{"formula": "In4Cs4Po3Te", "sg": "Cm", "xc": "PET-MAD-S 1.6 (machine-learned potential)", "bulk modulus K [GPa]": 17}
{"formula": "SnK4Sb2F14", "sg": "P-1", "xc": "r²SCAN", "minimum antimony–fluorine bond distance d_min [Å]": 1.96, "minimum tin–fluorine bond distance d_min [Å]": 1.98, "minimum potassium–fluorine bond distance d_min [Å]": 2.63}
{"formula": "Rh7Mg4As6", "sg": "Im-3m", "xc": "r²SCAN", "L* value": 77, "redness (a*)": 7, "CIELAB b* (+ yellow, − blue)": -2, "chroma (C*_ab)": 7}
{"formula": "Ir4ScSr2Ge3", "sg": "P-4m2", "xc": "r²SCAN", "DOS(E_F) (with SOC) [per eV per atom]": 0.44}
{"formula": "Rb2NaBiBr6", "sg": "P21/c", "xc": "r²SCAN+rVV10", "splitting of the top two valence bands [eV]": 0.00}
{"formula": "ThGe", "sg": "Fm-3m", "xc": "r²SCAN", "Im ε_inter at ħω = 3 eV": 13, "Im ε_inter at ħω = 5 eV": 7.8}
{"formula": "KIrHF6", "sg": "P1", "xc": "r²SCAN", "avg. spin mag. moment per Ir (own + induced) [Bohr magnetons]": 1}
{"formula": "CoLa4LiO8", "sg": "Cmmm", "xc": "r²SCAN+U", "bulk modulus K [GPa]": 145}
{"formula": "SnAgLa2", "sg": "P21/m", "xc": "r²SCAN", "magnetic moment on the tin atom [Bohr magnetons]": -0.03}
{"formula": "C10H14N3NaO5S", "sg": "P-1", "xc": "r²SCAN+rVV10", "E_f [eV per atom]": -0.4}
{"formula": "BaSn3I8", "sg": "R-3m", "xc": "r²SCAN+rVV10", "energy above hull (E_hull) [meV atom⁻¹]": 39, "E_coh [eV per atom]": 2.90, "crystal density [g/cm^3]": 4.79, "formation energy per atom including spin-orbit coupling [eV per atom]": -0.857}
{"formula": "H2MnOCl2", "sg": "Pnma", "xc": "r²SCAN", "largest local magnetic moment (spin contribution) [Bohr magnetons]": 4.347}
{"formula": "InCu4Y", "sg": "F-43m", "case": "neutral yttrium vacancy, Y-rich regime", "xc": "r²SCAN", "formation enthalpy [eV]": 2.7}
{"formula": "MnLiN", "sg": "Pmn21", "xc": "LDA", "shear modulus of elasticity [GPa]": 83, "Young's modulus [GPa]": 205}
{"formula": "Al4InCuSe8", "sg": "C2", "case": "300 K", "xc": "r²SCAN", "frequency ω at which the normalized cumulative κ_L reaches 50% [1/cm]": 34, "frequency ω at which the normalized cumulative κ_L reaches 90% [1/cm]": 56}
{"formula": "PdLiRbCl6", "sg": "P312", "xc": "r²SCAN+rVV10", "splitting of the top two valence bands [eV]": 0.00}
{"formula": "CdHgS2", "sg": "R-3m", "xc": "r²SCAN+rVV10", "number of electrons in occupied 5d states per Hg atom": 9.9, "DOS-weighted average of E − E_VBM over occupied Hg 5d states [eV]": -7.11, "number of electrons in occupied 4d states per Cd atom": 10, "DOS-weighted average of E − E_VBM over occupied Cd 4d states [eV]": -7.74, "number of electrons in occupied 3p states per S atom": 5.1, "DOS-weighted average of E − E_VBM over occupied S 3p states [eV]": -2.32}
{"formula": "R-3c AlF3(01-12) on Fm-3m NbN(100)", "xc": "r²SCAN+rVV10", "remark": "this method missed its lab check", "film k-value (static, out-of-plane)": 4.87}
{"formula": "CaCdSn", "sg": "P-62m", "xc": "HSE06", "calculated band gap with SOC [eV]": 0.00}
{"formula": "FeMnNbTi", "sg": "P4mm", "xc": "r²SCAN with spin–orbit coupling", "m_orb(Mn) for M ∥ a [Bohr magnetons]": 0.002}
{"formula": "Cr2Te4O11", "sg": "P21/c", "xc": "r²SCAN+U", "minimum tellurium–oxygen bond distance d_min [Å]": 1.86, "minimum chromium–oxygen bond distance d_min [Å]": 1.95}
{"formula": "In2CuAsSe2", "sg": "I-4m2", "xc": "r²SCAN", "E_f [eV per atom]": -0.5}
{"formula": "Rb3PmB2O6", "sg": "P-3m1", "xc": "r²SCAN", "hole effective mass m_h* in the (001) plane [m₀]": 1.7}
{"formula": "Gd3EuS4", "sg": "R-3m", "xc": "r²SCAN", "largest site-resolved magnetic moment [Bohr magnetons]": 7.04, "volume magnetization μ_0M [T]": 0.00, "magnitude of the spin polarisation P at the Fermi energy [%]": 0.00, "E(lowest non-FM order) − E(FM) [meV per magnetic atom]": -36}
{"formula": "AlGaPd2Cd4", "sg": "P-6m2", "xc": "SevenNet-l3i5 (machine-learned potential)", "V/N [Å^3/atom]": 19}
{"formula": "Y2TmNa3S6", "sg": "C2/m", "xc": "r²SCAN", "m_e* along a [m₀]": 0.51, "effective electron mass in the b direction [m₀]": 0.51, "electron effective mass perpendicular to the ab plane [m₀]": 0.74}
{"formula": "ZrHfN2O", "sg": "I4mm", "case": "at 3 GPa", "xc": "PET-OMat-S+D3(BJ) (machine-learned potential)", "V/N [Å^3/atom]": 17}
{"formula": "dinickel silicide", "case": "thin film exposing the (100) face, about 8 Å thick, with cobalt in place of the outermost nickel", "xc": "LDA", "net magnetization [μ_B/atom]": 0.0}
{"formula": "PtPdHf2", "sg": "Amm2", "xc": "r²SCAN", "number of electrons in occupied 5d states per Hf atom": 2.9, "occupied Hf 5d band centre relative to E_F [eV]": -2.78, "number of electrons in occupied 4d states per Pd atom": 9.1, "occupied Pd 4d band centre relative to E_F [eV]": -4.13, "number of electrons in occupied 5d states per Pt atom": 8.8, "occupied Pt 5d band centre relative to E_F [eV]": -4.28}
{"formula": "Cr2Ca3Si4O14", "sg": "C2/c", "xc": "r²SCAN+U", "energy above hull (E_hull) [meV atom⁻¹]": 57, "crystal density [g/cm^3]": 3.50}
{"formula": "Mg5Sr2Si3", "sg": "P4mm", "case": "neutral silicon antisite on the magnesium site (8-fold site), 30-site supercell, all Δμ = 0 relative to the elemental phases", "xc": "r²SCAN+D3(BJ)-ATM", "remark": "doubtful: it includes the strain energy of another functional's geometry", "formation enthalpy [eV]": 0.6}
{"formula": "gallium(II) sulfide", "sg": "P-6m2", "case": "p-type carriers", "xc": "HSE06 with spin–orbit coupling", "S (300 K, doping 1e+18 cm⁻³) [μV K⁻¹]": 496, "S (300 K, doping 1e+19 cm⁻³) [μV K⁻¹]": 300, "S (300 K, doping 1e+20 cm⁻³) [μV K⁻¹]": 122}